CdSn3Se4 (No. 123)
functional: PBEsol
cell volume V (8 atoms): 202.8 Å³

TlGa3AlN5 (No. 160)
functional: BLYP+D3(BJ)
cell volume V (hexagonal axes): 380.9 Å³
number of formula units Z: 3
volume per atom: 12.70 Å³

Mg4Au3Pb (No. 166)
functional: PET-OMAD-S (machine-learned potential)
cell volume V (hexagonal axes): 455.4 Å³
number of formula units Z: 3

GeSi2N4 (No. 9)
functional: PBE
cell volume V (Z = 4): 289.6 Å³

rock-salt lead telluride
functional: r2SCAN+rVV10
cell volume V: 273.4 Å³
number of atoms in the cell: 8
volume per atom: 34.18 Å³

Cd2GeO4 (P4322)
functional: HSE06
cell volume V: 350.0 Å³
number of formula units Z: 4
volume per atom: 12.50 Å³

Al2SeS (No. 187)
functional: LDA
cell volume V (8 atoms): 179.3 Å³

wurtzite-derived Zn2PN3
functional: HSE06
cell volume V (24 atoms): 251.7 Å³

BiNbSe4 (Cmmm)
functional: PBEsol
cell volume V (Z = 2): 338.7 Å³

SrNi2Ge2 (I4/mmm)
functional: r2SCAN
cell volume V: 178.4 Å³
number of formula units Z: 2

Sc3AlN4 (No. 215)
functional: LDA
cell volume V (8 atoms): 103.4 Å³

Nb4NiSi (No. 124)
functional: r2SCAN
cell volume V: 191.3 Å³
number of atoms in the cell: 12

RbFe2As2 (I4/mmm)
functional: PBEsol
cell volume V: 198.1 Å³
number of atoms in the cell: 10

niobium disulfide (No. 194)
functional: PBE+D3(BJ)
cell volume V: 108.3 Å³
number of formula units Z: 2

Ge7SeTe6 (No. 146)
functional: PBEsol
cell volume V (hexagonal axes, Z = 3): 1073 Å³

MgCdZnTe3 (No. 44)
functional: r2SCAN+rVV10
cell volume V (Z = 2): 383.5 Å³

Li2CuN (P3m1)
functional: PBEsol
cell volume V: 85.46 Å³
number of formula units Z: 2

tungsten carbide (No. 186)
functional: PBEsol
cell volume V: 99.51 Å³
number of formula units Z: 4

Hg2SnSiBi4 (No. 82)
functional: PBEsol
cell volume V: 568.1 Å³
number of atoms in the cell: 16

MgS (F-43m)
functional: PET-OMat-S+D3(BJ) (machine-learned potential)
cell volume V (8 atoms): 178.0 Å³

YInAl2N4 (No. 10)
functional: PBEsol
cell volume V (Z = 1): 86.60 Å³

MgZnSi2O6 (No. 156)
functional: PBEsol
cell volume V: 95.36 Å³
number of formula units Z: 1

NbTi3O8 (P2/m)
functional: PBE
cell volume V (Z = 1): 132.2 Å³
volume per atom: 11.02 Å³

Ca3La3As2PS3 (Cm)
functional: PBEsol
cell volume V (24 atoms): 613.5 Å³